Q: What does WC give for Pb₂ScBiO₆ (space group Fm-3m)?
A: The conventional cell volume (40 atoms) is 560.2 Å³.

Task: estimate the PBE result for B2PSb (space group P3m1).
Answer: conventional cell volume (Z = 1) 59.89 Å³

Task: estimate the r2SCAN0 result for Na₇Co₂O₆ (space group C2/c).
Answer: conventional cell volume (Z = 4) 834.6 Å³ and volume per atom 13.91 Å³

Task: estimate the r²SCAN result for Sc₂O (space group P6₃mc).
Answer: conventional cell volume (6 atoms) 94.04 Å³